RaSiAs$_{2}$ in No. 122 by r2SCAN+rVV10 shifted to the HSE06 gap => zero-frequency electronic refractive index 3.15, electronic contribution to the dielectric constant 9.92, real refractive index (589 nm) 3.75, birefringence Δn at long wavelengths 0.373, birefringence value (Δn) at λ = 589 nm 0.466, lowest photon energy with direct absorption coefficient α$_{dir}$ ≥ 1 μm⁻¹ 1.96 eV
HoCuP2 in P4/nmm by r²SCAN => σ$_{abs}$/V for a small spherical nanoparticle in water at λ = 400–700 nm 17 μm²/μm³, σ$_{abs}$/V for a small spherical nanoparticle in water at λ = 700–1350 nm 6.6 μm²/μm³